{"compound": "monoclinic NaFe2Mo2O8(OH)·H2O", "space_group": "Cm", "method": "r2SCAN+U", "electron mass (at 16° from a) [m_e]": 3.7, "electron mass (at 16° from the normal to the ab plane) [m_e]": 6.8, "electron mass (along b) [m_e]": 7.0}
{"compound": "hexagonal MnNd4OSe6", "space_group": "P63mc", "method": "r²SCAN", "electron mass (in the ab plane) [m_e]": 2.8, "electron mass (along c) [m_e]": 2.0}